Computed values

We ran DFT-r2SCAN on La2MgIr3Si4 (P-4m2) and found that its lanthanum 5d density of states at the Fermi energy per eV per lanthanum atom is 0.61, its lanthanum 4f density of states at the Fermi energy per eV per lanthanum atom is 0.085, its iridium 5d density of states at the Fermi energy per eV per iridium atom is 0.61 and its silicon 3p density of states at the Fermi energy per eV per silicon atom is 0.42. We ran DFT-r2SCAN on europium ruthenium phosphide (EuRu2P2) (I4/mmm, no. 139) and found that its ⟨V_Bader⟩(Eu) is 19.0 Å^3, its ⟨V_Bader⟩(Ru) is 16.4 Å^3 and its ⟨V_Bader⟩(P) is 17.7 Å^3. We ran r²SCAN+SOC on TaV2W3 intermetallic (P4/mmm, no. 123) (remark: doubtful: it includes the strain energy of another functional's geometry) and found that its formation energy from the elements is -0.1 eV/atom. We ran r²SCAN+rVV10 on VSbS4 (C2/m, no. 12) and found that its energy above the hull (EAH) is 23 meV per atom, its energy of cohesion is 3.99 eV/atom, its density is 3.94 g cm⁻³ and its formation energy with SOC is -0.644 eV/atom.